Calculated properties

Formula	Symmetry	Method	Result
Zr4Te3S	Pm	HSE06	unit cell volume 182.5 Å³; number of atoms in the cell 8; volume per atom 22.81 Å³
Ag1 Mg26 O27	I4/mmm, No. 139	r2SCAN	unit cell volume 1013 Å³; number of atoms in the cell 108; volume per atom 9.380 Å³
Al5Y	P4/mmm	MACE-MPA-0 (machine-learned potential)	volume of the unit cell 114.3 Å³; number of formula units Z 1
Be2 Cd3 Se2 Te3	R3m, No. 160	r2SCAN	volume of the unit cell (hexagonal axes) 829.9 Å³; number of atoms in the cell 30
Ga4 Ir5 Nb1	P4/mmm, No. 123	r2SCAN	cell volume V 142.2 Å³; number of atoms in the cell 10
Cl3 Li1 Pb1	R3c, No. 161	r2SCAN	unit cell volume (hexagonal axes, 30 atoms) 739.2 Å³; volume per atom 24.64 Å³
chalcopyrite CuGaTe$_{2}$	-	r²SCAN0	cell volume V 434.9 Å³; number of formula units Z 4; volume per atom 27.18 Å³
Bi1 Gd1 Pb1	I4$_{1}$/amd, No. 141	PBE+U	unit cell volume 726.0 Å³; number of formula units Z 8; volume per atom 30.25 Å³
Co1 Hf3	P4/mmm, No. 123	HSE06	cell volume (4 atoms) 75.42 Å³
Mg1 O6 Zn5	Cm, No. 8	PBE	cell volume 296.8 Å³; number of atoms in the cell 24
Ge2 Hf1 O8 Sn1	I$\bar{4}$, No. 82	MACE-MPA-0 (machine-learned potential)	unit cell volume 255.3 Å³; number of atoms in the cell 24; volume per atom 10.64 Å³
BC8 C	-	PBEsol	unit-cell volume 88.24 Å³; number of atoms in the cell 16